DFT results

When YO(NO3) (Pcca) is calculated with r2SCAN+rVV10, the Y 4d orbital occupancy per atom is 1.2, the centroid of the occupied Y 4d PDOS (E_VBM = 0) is -2.47 eV, the N 2p orbital occupancy per atom is 1.8, the centroid of the occupied N 2p PDOS (E_VBM = 0) is -8.25 eV, the O 2p orbital occupancy per atom is 4.6 and the centroid of the occupied O 2p PDOS (E_VBM = 0) is -2.86 eV.